With r2SCAN, we obtain for CaCd2Al2 in I4/mmm a density of 4.72 g/cm^3, an E_coh of 2.49 eV/atom and a DOS at EF of 0.29 per eV per atom.